Computed values

[r2SCAN+rVV10 with HSE06 band edges] Im-3m Li(100) on P42/mnm MgF2(100) (remark: this method failed a lab check: a barrier's change between two metals on one substrate): electron barrier height = 1.26 eV, hole barrier height = 8.37 eV